Simulation summary

crystal, space group, functional, remark, net magnetisation per formula unit [μB]
cubic Ba2YbReO6, Fm-3m, r2SCAN, -, 0.00
tetragonal FeNb11O12, I4/mmm, r2SCAN, -, 0.00
alpha-B6O, -, r2SCAN, -, 0.00
Ti3CoNi2Pt6, P4/mmm, r2SCAN, -, 0.00
cubic FeN, F-43m, r2SCAN, -, 0.00
NiPd3, Cmmm, PBEsol, another spin order may be lower, 1.73
PdO2, P-3m1, r²SCAN+rVV10, -, 0.00
L21 Co2MnGa, -, vdW-DF-cx, -, 4.07
orthorhombic Ra2La2O5, Cmce, HSE06, -, 0.00
cubic NaBa4Al3N6, Im-3m, r2SCAN, -, 0.00
rhombohedral LaAg3S3, R-3, r2SCAN, -, 0.00
monoclinic Zn3Se2S, Cc, HSE06, -, 0.00